Crystal, Space group, Case, expt., Functional, Result
Li2CaAl2Ge2, #166, -, -, DFT-r2SCAN, energy above the hull (EAH) 17 meV/atom; energy of cohesion 3.33 eV/atom; electronic density of states at the Fermi level N(EF) 0.12 per eV per atom; band-structure Sommerfeld coefficient γ_band 2.03 mJ/(mol K²); ρ 3.26 g/cm³
AgAu4ZnAl2, #166, -, -, DFT-r2SCAN, energy above the hull (EAH) 50 meV/atom; energy of cohesion 3.39 eV/atom; electronic density of states at the Fermi level N(EF) 0.22 per eV per atom; band-structure Sommerfeld coefficient γ_band 4.24 mJ/(mol K²); ρ 12.96 g/cm³; formation energy with SOC -0.253 eV/atom
La5Ru19P12, #189, -, -, DFT-r2SCAN, energy above the hull (EAH) 4 meV/atom; energy of cohesion 5.89 eV/atom; electronic density of states at the Fermi level N(EF) 0.48 per eV per atom; band-structure Sommerfeld coefficient γ_band 40.3 mJ/(mol K²); ρ 8.92 g/cm³
KAg2IrBr8, #2, -, -, r²SCAN+rVV10, energy above the hull (EAH) 38 meV/atom; energy of cohesion 2.82 eV/atom; electronic density of states at the Fermi level N(EF) 0.45 per eV per atom; band-structure Sommerfeld coefficient γ_band 12.6 mJ/(mol K²); ρ 5.41 g/cm³; formation energy with SOC -0.592 eV/atom
PtIr2, P-3m1, -, -, DFT-r2SCAN, entropy at 298.15 K 113.82 J/(mol K)
V, #229, +1.5% uniaxial strain along [111], unstrained V (Im-3m): Sommerfeld coefficient = 9.3 mJ/(mol K²) (low-temperature heat capacity), PBEsol+DMFT, Sommerfeld coefficient 5.580 mJ/(mol K²)
Sr3ScRhO6, #167, -, -, DFT-r2SCAN, Cv (T = 50 K) 33 J/(mol K); Cv (T = 100 K) 99 J/(mol K); Cv (T = 200 K) 184 J/(mol K); Cv (T = 298 K) 223 J/(mol K); Cv (T = 600 K) 260 J/(mol K); Cv (T = 1000 K) 268 J/(mol K)
Pb15TiO17, #25, -, -, r²SCAN+rVV10, entropy of lattice vibrations at 100 K 419 J/(mol K); entropy of lattice vibrations at 200 K 782 J/(mol K); entropy of lattice vibrations at 298 K 1053 J/(mol K); entropy of lattice vibrations at 600 K 1584 J/(mol K); entropy of lattice vibrations at 1000 K 1993 J/(mol K)